DFT results

| Crystal | Space group | Theory | Result |
|---|---|---|---|
| AcNi2Sn2 | P21/m | DFT-r2SCAN | unit-cell volume (Z = 2) 213.0 Å³ |
| Ca2CuGa | P21/m | DFT-r2SCAN | unit-cell volume 201.4 Å³; number of formula units Z 2 |